According to DFT (r2SCAN), LaAu3Al3 (Pmmn, orthorhombic) has a L* value of 77, a CIELAB a* of 4, a b* value of 2 and a CIELAB chroma of 4. At the r²SCAN+rVV10 level, La4Pt2I3 (P-3m1) shows a L* value of 55, a CIELAB a* of 5, a b* value of 5 and a CIELAB chroma of 7. At the DFT (r2SCAN) level, NbPtB (Cmcm) shows a L* value of 80, a CIELAB a* of -3, a b* value of 2 and a CIELAB chroma of 4. According to r²SCAN+rVV10, Ba2AuGaP (P21/m, monoclinic) has a L* value of 63, a CIELAB a* of -1, a b* value of -9 and a CIELAB chroma of 9. According to DFT (r2SCAN), V3Zn2C (P4132, cubic) has a L* value of 78, a CIELAB a* of 1, a b* value of 1 and a CIELAB chroma of 1. According to DFT (r2SCAN), CrAl2 (Cmcm) has a L* value of 77, a CIELAB a* of -2, a b* value of 5 and a CIELAB chroma of 6. According to DFT (r2SCAN), Mg2Au5Ge (Cmmm) has a L* value of 90, a CIELAB a* of 0.00, a b* value of 3 and a CIELAB chroma of 3. At the DFT (r2SCAN) level, MgZrAu (P63/mmc, hexagonal) shows a L* value of 77, a CIELAB a* of 4, a b* value of 0.00 and a CIELAB chroma of 4. At the r²SCAN+rVV10 level, ZnSbN (Cm, monoclinic) shows a L* value of 66, a CIELAB a* of 6, a b* value of 6 and a CIELAB chroma of 8. According to r²SCAN+rVV10, PtTe5 (C2/m) has a L* value of 90, a CIELAB a* of -2, a b* value of 8 and a CIELAB chroma of 8. At the DFT (r2SCAN) level, Hf2RhGa3 (Cm, monoclinic) shows a L* value of 76, a CIELAB a* of 2, a b* value of 3 and a CIELAB chroma of 3. According to DFT (r2SCAN), Pt2CuSn4 (R-3m, rhombohedral) has a L* value of 80, a CIELAB a* of 4, a b* value of -5 and a CIELAB chroma of 6. According to DFT (r2SCAN), Y2Pt2Si3 (Cmcm) has a L* value of 74, a CIELAB a* of 3, a b* value of -1 and a CIELAB chroma of 3. At the DFT (r2SCAN) level, Sr3Al2Si2 (Immm, orthorhombic) shows a L* value of 71, a CIELAB a* of -2, a b* value of 1 and a CIELAB chroma of 2. According to DFT (r2SCAN), Sc5ZrAs6 (C2/m, monoclinic) has a L* value of 71, a CIELAB a* of -1, a b* value of 1 and a CIELAB chroma of 2. At the r²SCAN+rVV10 level, CsH2Te (Cmcm) shows a L* value of 49, a CIELAB a* of -9, a b* value of -11 and a CIELAB chroma of 14.